Simulation summary

compound  space group  case  functional  outer atoms move out from slab middle (O) [Å]
Sr3Ru2O7  Ccce  (001) surface, ending in 2 O over Sr3Ru2O3  r²SCAN  -0.12